formula; theory; remark; result
amorphous Te₇₆In₁₄Sb₁₀; r²SCAN+rVV10; a learned potential made the glass; "harmonic heat capacity (500 K) 0.198 J/(g K); harmonic heat capacity (600 K) 0.198 J/(g K)"
amorphous Si₄₀W₆₀; r²SCAN; a learned potential made the glass; "harmonic heat capacity (100 K) 0.111 J/(g K); harmonic heat capacity (150 K) 0.145 J/(g K); harmonic heat capacity (200 K) 0.165 J/(g K); harmonic heat capacity (250 K) 0.177 J/(g K); harmonic heat capacity (300 K) 0.184 J/(g K); harmonic heat capacity (400 K) 0.193 J/(g K)"